Task: estimate the MACE-MPA-0 (machine-learned potential) result for Sn2CuPd (P-3m1, #164).
Answer: volume 20.1 Å³/atom

Q: What does DFT-r2SCAN give for Zn6Au6Sr (Immm, #71)?
A: The states at the Fermi level is 0.27 per eV per atom.

Q: What does DFT-r2SCAN give for the (110) surface of NaCaPbInSe4 (Imma)?
A: The surface energy is 0.28 J/m2.

Task: estimate the revTPSS result for Nb2V2Pt (Pm) (Pm order with 55% unlike pairs).
Answer: calculated band gap 0.00 eV